First-principles data

NbPt8Ga2 (C2/m); r2SCAN; reflectance (450 nm): 60 %; reflectance (550 nm): 60 %; reflectance (633 nm): 59 %; reflectance (650 nm): 59 %